Simulation summary

We ran r²SCAN+rVV10 on melt-quenched amorphous SiCaAlOx (Si:Ca:Al = 50:27:23) (remark: a learned potential made the glass) and found that its material density is 2.65 g cm⁻³.
When FeNb4C2S4 [#10] is calculated with DFT-r2SCAN, the D_calc is 5.84 g cm⁻³.
We ran DFT-r2SCAN on MgTaIrZn [#216] and found that its D_calc is 12.60 g cm⁻³, its energy relative to the most stable decomposition products is 130 meV atom⁻¹ and its E_coh per atom is 4.91 eV per atom.
We ran DFT-r2SCAN on Ga2HfO3 [Cmcm] and found that its D_calc is 5.35 g cm⁻³, its energy relative to the most stable decomposition products is 449 meV atom⁻¹ and its E_coh per atom is 5.47 eV per atom.
We ran DFT-r2SCAN on beta-Si3N4 [P63/m] and found that its D_calc is 3.20 g cm⁻³ and its E_coh per atom is 6.02 eV per atom. In experiments on Si3N4 (P63/m), the density is 3.1 g/cm³ (β, ceramic, hot-pressed). In experiments on Si3N4 (α, P31c), the cohesive energy is 3993.2 kJ/mol, or 5.9124 eV per atom.
We ran r²SCAN+rVV10 on Mg3NiSbTe2 [#160] and found that its D_calc is 5.29 g cm⁻³, its energy relative to the most stable decomposition products is 74 meV atom⁻¹, its E_coh per atom is 3.29 eV per atom and its total DOS at the Fermi energy is 0.30 per eV per atom.
When Fe2Pt3Sn [#65] is calculated with DFT-r2SCAN, the D_calc is 14.90 g cm⁻³, the energy relative to the most stable decomposition products is 102 meV atom⁻¹, the E_coh per atom is 5.27 eV per atom and the total DOS at the Fermi energy is 0.38 per eV per atom.
When Ti2W3N5 [#40] is calculated with DFT-r2SCAN, the D_calc is 12.10 g cm⁻³, the E_coh per atom is 6.77 eV per atom and the total DOS at the Fermi energy is 0.22 per eV per atom.